{"formula": "monoclinic Cu1 Mo1 S2", "sg": "#14", "xc": "r²SCAN+rVV10", "unit cell volume (32 atoms) [Å³]": 521.0, "volume per atom [Å³]": 16.28}
{"formula": "tetragonal In8 Zn1", "sg": "#139", "xc": "GGA-PBEsol", "conventional cell volume [Å³]": 433.1, "number of atoms in the cell": 18}
{"formula": "monoclinic Al5 As3 Ga1 P3", "sg": "#8", "xc": "GFN1-xTB (tight binding)", "unit cell volume (Z = 2) [Å³]": 519.7, "volume per atom [Å³]": 21.66}
{"formula": "rhombohedral Mg1 Te1", "sg": "#160", "xc": "r²SCAN", "unit cell volume (hexagonal axes, Z = 9) [Å³]": 608.4}
{"formula": "orthorhombic Br1 Cl1 O2 Tl2", "sg": "#25", "xc": "LDA", "unit-cell volume [Å³]": 127.1, "number of atoms in the cell": 6}
{"formula": "monoclinic C3 Ge1 Si6", "sg": "#8", "xc": "SevenNet-0 (machine-learned potential)", "unit cell volume (Z = 2) [Å³]": 283.3, "volume per atom [Å³]": 14.17}
{"formula": "tetragonal Li1 O2 Sc1", "sg": "#141", "xc": "vdW-DF", "conventional cell volume [Å³]": 171.0, "number of atoms in the cell": 16}
{"formula": "tetragonal Cl1 In4 La3", "sg": "#140", "xc": "GGA-PBEsol", "cell volume (Z = 4) [Å³]": 865.7, "volume per atom [Å³]": 27.05}
{"formula": "monoclinic Bi2 Se3", "sg": "#8", "xc": "SCAN+rVV10", "volume of the unit cell [Å³]": 292.1, "number of atoms in the cell": 10, "volume per atom [Å³]": 29.21}
{"formula": "tetragonal ordered MnAl₀.₅In₀.₅", "sg": "#123", "xc": "LDA", "volume of the unit cell (4 atoms) [Å³]": 55.82}
{"formula": "CaMg2P2", "sg": "P-3m1", "xc": "HSE", "cell volume V (5 atoms) [Å³]": 107.7}
{"formula": "monoclinic Li1 Na3 O16 Re4", "sg": "#10", "xc": "HSE", "cell volume V [Å³]": 396.5, "number of atoms in the cell": 24}
{"formula": "corundum-type Ti₂O₃", "xc": "GGA-PBEsol", "cell volume V (hexagonal axes, 30 atoms) [Å³]": 305.8}
{"formula": "YMnInO5", "sg": "Pnma", "xc": "r²SCAN+U", "volume of the unit cell (Z = 4) [Å³]": 379.8}
{"formula": "monoclinic Na1 O5 P1 V1", "sg": "#9", "xc": "r²SCAN", "unit cell volume (Z = 4) [Å³]": 351.7}
{"formula": "tetragonal Fe1 Rh5", "sg": "#123", "xc": "MACE-MPA-0 (machine-learned potential)", "remark": "not the ground state", "unit cell volume (6 atoms) [Å³]": 83.58}